DFT results

CoCu6Al7 (space group P2/m) was studied in BEEF-vdW, where its unit cell volume equals 184.7 Å³ and its number of formula units Z equals 1.
Within r²SCAN-L, Hf2InB2 (space group Cmmm) is found to have a unit cell volume of 149.2 Å³, a number of formula units Z of 2 and a volume per atom of 14.92 Å³.
Within r²SCAN+D3(BJ), TiAs2O6F2 (space group P-3m1) is found to have a unit-cell volume (Z = 1) of 151.9 Å³.
TaNbW2 (space group Fm-3m) was studied in PET-OMAD-S (machine-learned potential), where its volume of the unit cell equals 264.5 Å³ and its number of atoms in the cell equals 16.